First-principles data

cubic AlSb (space group #216) / r²SCAN / unit cell volume: 236.4 Å³ / number of atoms in the cell: 8 / volume per atom: 29.55 Å³
tetragonal Sn$_2$CdPbS$_4$ (space group #139) / SevenNet-0 (machine-learned potential) / unit cell volume (Z = 2): 390.7 Å³
monoclinic Ga$_2$ZnCo (space group #14) / PBE / unit cell volume: 255.0 Å³ / number of formula units Z: 4
monoclinic Al$_3$GaIn$_2$Sb$_6$ (space group #5) / PET-OMat-S+D3(BJ) (machine-learned potential) / unit cell volume (24 atoms): 741.4 Å³ / volume per atom: 30.89 Å³
perovskite RhBiO$_3$ / HSE06 / unit cell volume: 239.8 Å³ / number of formula units Z: 4
monoclinic Zn$_3$Cd$_2$Se$_2$Te$_3$ (space group #8) / PBE / unit cell volume: 589.8 Å³ / number of formula units Z: 2 / volume per atom: 29.49 Å³
cubic Nb$_3$Se (space group #223) / r2SCAN+rVV10 / unit cell volume: 137.4 Å³ / number of atoms in the cell: 8
orthorhombic ZnAl$_5$ (space group #51) / r2SCAN-L / unit cell volume (Z = 2): 188.2 Å³
monoclinic In$_6$Se$_7$ (space group #11) / HSE06 / unit cell volume (26 atoms): 687.7 Å³
tetragonal BiPd$_2$Y$_5$ (space group #140) / r²SCAN / unit cell volume (32 atoms): 841.3 Å³
monoclinic Al$_3$Pd$_7$ (space group #12) / r²SCAN / unit cell volume: 288.5 Å³ / number of formula units Z: 2 / volume per atom: 14.43 Å³
tetragonal InNb$_4$Zr$_2$ (space group #129) / r2SCAN+rVV10 / unit cell volume (14 atoms): 277.9 Å³